First-principles data

Hf4TiN5 (I4/m), (110) surface, 10.0 Å film by DFT (PBEsol) → work function 2.75 eV
(0001) Ga2Ti3B4 surface (#187) by DFT (PBEsol) → work function 4.41 eV
(101) NiTcSc2 surface (#123) by r2SCAN meta-GGA → work function 3.24 eV
RuRh3 (P63/mmc), (0001) surface, 6.5 Å film by HISS → work function 4.93 eV
(100) SbTeSe surface (#12), 18.8 Å film by DFT (PBEsol) → work function 5.18 eV
(11-20) VMnRbCl6 surface (#149), 12.6 Å film by DFT (PBEsol) → work function 5.40 eV
(111) pyrite-type nickel diarsenide surface, no spin by r2SCAN meta-GGA → work function 4.85 eV
(100) BiUTe surface (#129), 8.7 Å film by vdW-DF2 → work function 4.39 eV
Sc2Al (P63/mmc), (11-24) surface by r2SCAN+rVV10 → work function 3.76 eV
Pt6AlSi2 (P-62m), (20-21) surface by r2SCAN meta-GGA → work function 5.09 eV
(131) V2B3 surface (#63), outermost layer B, subsurface B and VB by r2SCAN meta-GGA → work function 4.68 eV
VMn2Co3Ge3 (Pnma), (110) surface by r2SCAN meta-GGA → work function 4.31 eV